Calculated properties

1. MoAu2PtO6 (P2/c): PET-MAD, harmonic, at constant volume, on a structure that the potential relaxed and DFT didn't harmonic heat capacity at 298 K by a learned potential 191 J/(mol K)
2. SnBiYO6 (P321): PET-MAD, harmonic, at constant volume, on a structure that the potential relaxed and DFT didn't harmonic heat capacity at 298 K by a learned potential 174.6 J/(mol K)